Computed values

1. ordered BaSn₀.₅Ge₀.₅ (Amm2): GGA-PBEsol unit cell volume 279.3 Å³, number of atoms in the cell 8
2. Co₄TaTiGe₂ (P4/mmm): r²SCAN unit cell volume 101.1 Å³, number of formula units Z 1, volume per atom 12.64 Å³
3. Th3CN2 (P-3m1): r²SCAN unit cell volume 108.2 Å³, number of formula units Z 1
4. CdLi₃ (Pm3̄m): r²SCAN unit cell volume 74.12 Å³, number of atoms in the cell 4, volume per atom 18.53 Å³
5. SnTiZr (P4/nmm): r²SCAN unit cell volume (Z = 2) 125.8 Å³
6. AgCaSrF₅ (R3̄m): r²SCAN unit cell volume (hexagonal axes, 48 atoms) 733.9 Å³
7. NiCaGe (Pnma): GGA-PBEsol unit cell volume 208.6 Å³, number of formula units Z 4
8. ordered Hf₀.₅Ti₀.₅WO₄ (Immm): r²SCAN unit cell volume (24 atoms) 271.2 Å³
9. TlMgLi₂ (Fm3̄m): rev-vdW-DF2 unit cell volume 306.4 Å³, number of formula units Z 4
10. SnAuLa (P6₃mc): OFR2 unit cell volume 153.1 Å³, number of formula units Z 2
11. AgAlS2 (Pna21): HSE unit cell volume 343.8 Å³, number of formula units Z 4, volume per atom 21.49 Å³
12. Ir₂Si₃S₃ (R3̄): r2SCAN+rVV10 unit cell volume (hexagonal axes) 1624 Å³, number of atoms in the cell 96